Sn2Na2S3 in Cm by r2SCAN+rVV10 → calculated layer band gap 2.10 eV